According to r²SCAN, a vacancy of O next to a vacancy of Zr in HfZrO4 (space group Pc) (an ordered alloy) (remark: the host may rearrange around v_O–v_Zr(+2); a lower state of v_O–v_Zr(+2) may be missing; v_Zr(0) can rearrange into a lower defect; the host may rearrange around v_Zr(0); v_Zr can rearrange into a lower defect) has a complex binding energy for V_O^2+ + V_Zr^0 ⇌ (V_O-V_Zr)^2+ (positive means attraction) of 1.40 eV.
According to HSE06, Si on N's site next to Si on N's site in β-Si3N4 (space group P63/m) (remark: Si_N–Si_N(-4) may not be converged; some electrons of Si_N–Si_N(-4) may be the host's own) has a complex binding energy for Si_N^- + Si_N^- + 2 e⁻ ⇌ (Si_N-Si_N)^4- (positive means attraction) of 0.96 eV.
At the HSE06 level, C on O's site next to Sr on Hf's site in monoclinic HfO2 (space group P21/c) (remark: the host may rearrange around C_O–Sr_Hf(+1)) shows a complex binding energy for C_O^3+ + Sr_Hf^2- ⇌ (C_O-Sr_Hf)^+ (positive means attraction) of 2.09 eV.
According to r²SCAN, As on Si's site next to Ge on Si's site in 4H-SiC (space group P63mc) has a complex binding energy for As_Si^+ + Ge_Si^0 ⇌ (As_Si-Ge_Si)^+ (positive means attraction) of 0.00 eV.
At the r²SCAN level, a defect pair of an interstitial hydrogen atom and chlorine substituting for oxygen in monoclinic zirconium(IV) oxide (space group P21/c, No. 14) (remark: the host may rearrange around Cl_O(+3)) shows a complex binding energy for Cl_O^3+ + H_i^+ ⇌ (Cl_O-H_i)^4+ (positive means attraction) of -0.24 eV.
At the PBE0 level, a defect pair of the gallium self-interstitial and carbon substituting for oxygen in monoclinic gallium sesquioxide shows a complex binding energy for C_O^0 + Ga_i^3+ ⇌ (C_O-Ga_i)^3+ (positive means attraction) of 0.33 eV and a complex binding energy for C_O^0 + Ga_i^+ ⇌ (C_O-Ga_i)^+ (positive means attraction) of 3.56 eV.
At the HSE06 level, F on N's site next to S on N's site in wurtzite GaN (space group P63mc) shows a complex binding energy for F_N^2+ + S_N^+ ⇌ (F_N-S_N)^3+ (positive means attraction) of -0.87 eV and a complex binding energy for F_N^0 + S_N^+ ⇌ (F_N-S_N)^+ (positive means attraction) of 0.85 eV.
At the PBE0 level, a defect pair of zirconium substituting for indium and carbon substituting for oxygen in cubic diindium trioxide (remark: C_O–Zr_In(+7) may not be converged; C_O(+6) may not be converged) shows a complex binding energy for C_O^6+ + Zr_In^+ ⇌ (C_O-Zr_In)^7+ (positive means attraction) of -2.28 eV.
According to HSE06, a defect pair of a vacancy and a vacancy in diamond cubic elemental silicon has a complex binding energy for p-type limit, EF = Ev (positive means attraction) of 1.98 eV, a complex binding energy for EF = Ev + Eg/2 (positive means attraction) of 2.32 eV and a complex binding energy for neutral defects (positive means attraction) of 2.32 eV.